We ran r2SCAN meta-GGA on PbZnSe2 (P4/mmm, No. 123) and found that its volume of the conventional unit cell (4 atoms) is 98.16 Å³.

We ran PET-OMat-S+D3(BJ) (machine-learned potential) on GeSi4C5 (R3m, No. 160) and found that its cell volume (hexagonal axes) is 317.2 Å³ and its number of formula units Z is 3.

When YSc2AlN4 (R3m, No. 160) is calculated with r2SCAN meta-GGA, the unit cell volume (hexagonal axes, Z = 3) is 273.4 Å³.

We ran r2SCAN meta-GGA on Gd3Pb7 (Cmmm) and found that its volume of the conventional unit cell (20 atoms) is 576.9 Å³.

We ran GAM on MnAl2SnO6 (R3, No. 146) and found that its unit-cell volume (hexagonal axes, Z = 3) is 312.9 Å³.

When Sc6MnCo5 (Immm, No. 71) is calculated with r2SCAN meta-GGA, the cell volume (Z = 2) is 385.9 Å³.

We ran rVV10 on WHfS4 (P-6m2, No. 187) and found that its volume of the unit cell (6 atoms) is 122.6 Å³ and its volume per atom is 20.43 Å³.

We ran GGA-PBEsol on InAlPAs (Cm) and found that its unit-cell volume (8 atoms) is 192.3 Å³.